DFT results

## La-Ni-Ir compound LaNiIr [P-6m2]
r2SCAN meta-GGA results
unscreened plasma energy of free electrons: 1.80 eV
least unscreened plasma energy over polarisations: 1.65 eV
lowest plasmon: 9.94 eV
plasmonic quality −ε1/ε2 at 633 nm: 0.03
sunlight absorbed by an opaque piece: 42 %
daylight through a 10 nm film: 17 %

## Sc6N5 (scandium nitride) [C2/m]
r2SCAN meta-GGA results
unscreened plasma energy of free electrons: 3.03 eV
least unscreened plasma energy over polarisations: 2.91 eV
lowest plasmon: 13.28 eV
sunlight absorbed by an opaque piece: 68 %
daylight through a 10 nm film: 65 %
width of hyperbolic range: 0.00 eV